{"formula": "rhombohedral CrNbO3", "sg": "#167", "xc": "LDA", "remark": "another spin order may be lower", "total magnetic moment [μB/formula unit]": 4.51}
{"formula": "Ca2Pt8P", "sg": "Amm2", "xc": "r2SCAN", "total spin moment [μB/formula unit]": 0.00}
{"formula": "cubic LiPtBi", "sg": "#216", "xc": "r2SCAN", "net moment [μB/formula unit]": 0.00}
{"formula": "PuHBr2", "sg": "P63/mmc", "xc": "r2SCAN+rVV10", "net moment [μB/formula unit]": 0.00}